Simulation summary

compound & space group & system & theory & remark & result \\
\hline
TlPbI3 & I4/mcm & - & PET-OMat-S (machine-learned potential) & - & lowest optical phonon at the zone centre (negative if imaginary) -32.26 cm⁻¹ \\
Sr2Mg2SiSn & P21/m & - & HSE06 hybrid DFT & doubtful: it includes the strain energy of another functional's geometry & formation energy -0.5 eV per atom \\
β-Si3N4 & P63/m & Al on Si's site next to interstitial O & PBE0 & - & binding energy (positive if they attract) (Al_Si(0) + O_i(+1) → Al_Si–O_i(+1)) 0.49 eV; binding energy (positive if they attract) (Al_Si(0) + O_i(0) → Al_Si–O_i(0)) 0.52 eV; binding energy (positive if they attract) (Al_Si(-1) + O_i(0) → Al_Si–O_i(-1)) 0.40 eV \\
LaCuO2 & P63/mmc & - & TM & doubtful & hole mass (harmonic mean over directions) 2.045 m_e \\
AgGeSb & P2$_{1}$3 & - & DFT-LDA & doubtful: it includes the strain energy of another functional's geometry & formation energy 0.2 eV per atom \\
Ca$_{2}$TaN$_{3}$ & Cmce & - & HSE06 hybrid DFT & - & theoretical band gap 3.0 eV \\
Rb2MgFeH6 & P-3m1 & - & r²SCAN+rVV10 & - & theoretical band gap 2.0 eV \\
TlPb$_{2}$MnCl$_{8}$ & P2/m & - & r²SCAN+U+rVV10 & - & quadrupole coupling size (Mn) 6.64 MHz; highest NQR line (Mn) 1.80 MHz \\
Rh2IrZn8 & Immm & - & r2SCAN meta-GGA & - & unscreened plasma energy of free electrons 4.87 eV; least unscreened plasma energy over polarisations 3.41 eV; lowest plasmon 14.05 eV; plasmonic quality −ε1/ε2 at 633 nm 0.17; sunlight absorbed by an opaque piece 42 %; daylight through a 10 nm film 30 % \\
MgSb$_{2}$F$_{12}$ (magnesium hexafluoroantimonate) & P-1 & - & HSE06 hybrid DFT & - & electronic permittivity 2.07; refractive index 1.44; birefringence 0.005; reflectance below the gap 0.032; electronic polarisability 11.9 Å³ per formula unit \\
Ni$_{8}$N & Fm-3m & - & r2SCAN meta-GGA & - & net magnetic moment 0.4 μB per atom \\
TiRhPtSn & I-4m2 & - & r2SCAN meta-GGA & - & states at the Fermi level 0.28 per eV per atom \\
ZrTiVMn$_{3}$ & P6$_{3}$mc & (11-20) surface, nonmagnetic calculation & GGA-PBEsol & - & surface energy 2.9 J/m² \\
GeSi2 & I-4m2 & +1.2% uniaxial strain along [001] & r2SCAN meta-GGA & - & lattice constant a 3.886 Å; lattice constant c 16.69 Å; density 3.394 g/cm³; mean distance to the nearest neighbour 2.383 Å; shortest distance from Ge to its first shell of neighbours 2.398 Å; longest distance from Ge to its first shell of neighbours 2.402 Å \\
Li7TaO6 & R3 & +1.5% shear strain between [11-20] and [1-100] & LMBJ & - & theoretical band gap 6.3 eV \\
NbV$_{2}$Au$_{2}$ & I4/mmm & - & r2SCAN meta-GGA & - & interband ε2 (3 eV) 18; interband ε2 (5 eV) 10 \\
Ag$_{2}$AlGaS$_{4}$ & P3m1 & superlattice period 2 + 2 & r2SCAN meta-GGA & - & hole mass (harmonic mean over directions) 0.707 m_e \\
CaZnVF$_{6}$ & P-31c & - & r²SCAN + spin-orbit coupling & - & magnetic anisotropy constant 0.031 MJ/m³; magnetic anisotropy energy 0.023 meV per magnetic atom; spin magnetisation 0.29 T \\
NaReO$_{4}$ (sodium perrhenate) & Cmcm & - & r²SCANh & - & theoretical band gap 5.8 eV \\
LuScO$_{3}$ (lutetium scandate) & P6$_{3}$cm & - & r2SCAN meta-GGA & - & mean phonon frequency (Lu) 130 cm-1; mean phonon frequency (Sc) 310 cm-1; mean phonon frequency (O) 424 cm-1 \\
CeB$_{2}$C & R-3m & - & r2SCAN meta-GGA & - & states at the Fermi level 0.54 per eV per atom \\
Ca2RhAs2 & C2/m & - & r2SCAN meta-GGA & - & colour CIELAB (L*) 68; colour CIELAB (a*) 2; colour CIELAB (b*) 4; colour CIELAB (C*) 4 \\
2-MnP4 & P-1 & - & r²SCAN + spin-orbit coupling & - & valence spin splitting 0.00 meV; valence spin splitting coefficient α 0.00 eV Å; conduction spin splitting 0.00 meV; conduction spin splitting coefficient α 0.00 eV Å \\
CdSiAsP & Cc & Al replacing Si (AlSi) & r²SCAN with HSE06 band edges & - & transition level above valence band (0/-1) 0.02 eV; transition level below conduction band (0/-1) 1.79 eV \\